First-principles data

## triclinic C12H16Cl2N2Si (P-1, #2)
r2SCAN+rVV10 results
bandgap pressure coefficient αP: -93.8 meV/GPa
calculated band gap volume deformation potential: 1.20 eV
calculated volume deformation potential of the minimum direct band gap: 1.18 eV
modulus of hydrostatic compression: 12.8 GPa

## orthorhombic Tl2Ba2O5 (Pnma, #62)
r2SCAN meta-GGA results
bandgap pressure coefficient αP: -72.9 meV/GPa
calculated band gap volume deformation potential: 5.75 eV
calculated volume deformation potential of the minimum direct band gap: 5.75 eV
modulus of hydrostatic compression: 78.8 GPa